With DFT-r2SCAN, we obtain for Sn2P2S6 (Pc) a hole effective mass at 17° from the c* axis of 0.62 m_0, a hole effective mass along [010] of 2.0 m_0 and a valence-band hole effective mass at an angle of 17° to a of 4.3 m_0.
Calculations on C6H8O4 (P-1) with r²SCAN+rVV10 yield a hole effective mass at 17° from the c axis of 4.1 m_0, a hole effective mass at 10° from [110] of 5.0 m_0 and a hole effective mass at 29° from [1−10] of 7.0 m_0.
Calculations on Rb3CrV2O8 (P-3m1) with r²SCAN+U yield an ab-plane hole mass of 2.7 m_0.
With r²SCAN+U+rVV10, we obtain for Cs3MnBr7 (P4/mbm) an ab-plane hole mass of 4.3 m_0 and a m_h* along c of 3.5 m_0.
Calculations on Tl3TbAs2O6 (P-3m1) with DFT-r2SCAN yield an ab-plane hole mass of 1.9 m_0 and a m_h* along c of 0.62 m_0.
With r²SCAN+rVV10, we obtain for Sb2SeSI2 (Pm) a valence-band hole effective mass at an angle of 8° to a of 0.36 m_0, a hole effective mass along [010] of 1.4 m_0 and a hole effective mass at 8° from the c* axis of 2.4 m_0.
Calculations on Cd3Mn2Te5 (I-4m2) with r²SCAN+rVV10 yield an ab-plane hole mass of 1.3 m_0 and a m_h* along c of 1.3 m_0.
With r²SCAN+rVV10, we obtain for Sr2GaO3Br (P4/nmm) an ab-plane hole mass of 1.1 m_0.
Calculations on HgCd2O3 (R-3m) with DFT-r2SCAN yield an ab-plane hole mass of 1.1 m_0 and a m_h* along c of 1.2 m_0.
With r²SCAN+rVV10, we obtain for C12H24Cl2CuN4O18Sr2 (P-1) an effective mass of holes in the [1−10] direction of 19 m_0.
Calculations on Ag2MgSiSe3S (Cm) with DFT-r2SCAN yield a valence-band hole effective mass at an angle of 3° to a of 0.51 m_0, a hole effective mass along [010] of 1.3 m_0 and a hole effective mass at 3° from the c* axis of 9.5 m_0.
Calculations on Ba2Mg2As2O (P63/mmc) with r²SCAN+rVV10 yield an ab-plane hole mass of 1.2 m_0 and a m_h* along c of 0.58 m_0.
With DFT-r2SCAN, we obtain for Na3LiRu2O6 (C2/m) a hole effective mass along [010] of 10 m_0 and a valence-band hole effective mass at an angle of 5° to a of 26 m_0.
Calculations on K6HF5 (C2/m) with DFT-r2SCAN yield a hole effective mass at 5° from [10−1] of 20 m_0, a hole effective mass along [010] of 23 m_0 and a hole effective mass at 5° from [101] of 29 m_0.
Calculations on C4H5N3S (P21/c) with r²SCAN+rVV10 yield a hole effective mass at 2° from the c axis of 3.6 m_0, a hole effective mass along [010] of 7.3 m_0 and an effective hole mass along a direction tilted 2° from the normal to the b–c plane of 18 m_0.
With r²SCAN+rVV10, we obtain for RbTlCaBr4 (I4mm) an ab-plane hole mass of 6.1 m_0 and a m_h* along c of 2.0 m_0.
With r²SCAN+rVV10, we obtain for AuGa5Te8 (P-42m) an ab-plane hole mass of 0.50 m_0 and a m_h* along c of 2.7 m_0.
With DFT-r2SCAN, we obtain for SrAlRuO6 (P312) an ab-plane hole mass of 1.7 m_0 and a m_h* along c of 17 m_0.
Calculations on HgZr2Br4 (C2/m) with r²SCAN+rVV10 yield a hole effective mass at 3° from the c* axis of 0.86 m_0, a hole effective mass along [010] of 1.0 m_0 and a valence-band hole effective mass at an angle of 3° to a of 1.7 m_0.
Calculations on K2Cd(O2)(SeO4)2 (P-1) with DFT-r2SCAN yield a hole effective mass at 17° from [110] of 5.9 m_0, a hole effective mass at 20° from [1−10] of 7.5 m_0 and a hole effective mass at 2° from the c axis of 23 m_0.
With DFT-r2SCAN, we obtain for Rb2TlAlO4 (I-4) an ab-plane hole mass of 7.3 m_0.
Calculations on Ca2Sb2O2Se3 (C2/m) with DFT-r2SCAN yield an effective hole mass along a direction tilted 16° from the normal to the b–c plane of 0.13 m_0, a hole effective mass along [010] of 0.37 m_0 and a hole effective mass at 16° from the c axis of 1.4 m_0.
With DFT-r2SCAN, we obtain for Ca2GeO4 (P21/c) a hole effective mass along a of 2.1 m_0 and a hole effective mass along [010] of 20 m_0.
Calculations on CsIn3O5 (Pnma) with DFT-r2SCAN yield a hole effective mass along a of 7.2 m_0, a hole effective mass along [010] of 7.6 m_0 and a m_h* along c of 16 m_0.
With DFT-r2SCAN, we obtain for Sr5CrN5 (C2/m) a valence-band hole effective mass at an angle of 3° to a of 0.84 m_0, a hole effective mass along [010] of 1.0 m_0 and a hole effective mass at 3° from the c* axis of 6.5 m_0.
With DFT-r2SCAN, we obtain for Ag2Zr3OF12 (R-3m) an ab-plane hole mass of 22 m_0.
With r²SCAN+rVV10, we obtain for LiBaHoTe3 (Cmcm) a m_h* along c of 0.28 m_0, a hole effective mass along a of 0.81 m_0 and a hole effective mass along [010] of 1.0 m_0.
Calculations on CsErTa6Br18 (P-31c) with r²SCAN+rVV10 yield an ab-plane hole mass of 24 m_0 and a m_h* along c of 0.70 m_0.
Calculations on C15H17BrN2O4 (P21) with r²SCAN+rVV10 yield a hole effective mass at 4° from the c axis of 9.6 m_0, a hole effective mass along [010] of 11 m_0 and an effective hole mass along a direction tilted 4° from the normal to the b–c plane of 22 m_0.
Calculations on C22H28N2O4 (P-1) with r²SCAN+rVV10 yield a hole effective mass at 6° from the normal to the ac plane of 3.5 m_0, a hole effective mass at 12° from [101] of 13 m_0 and a hole effective mass at 14° from [10−1] of 19 m_0.
With DFT-r2SCAN, we obtain for Ag2MgSnS4 (P-42m) an ab-plane hole mass of 1.2 m_0 and a m_h* along c of 1.2 m_0.
With DFT-r2SCAN, we obtain for CaZn7O8 (P3m1) an ab-plane hole mass of 2.4 m_0 and a m_h* along c of 3.1 m_0.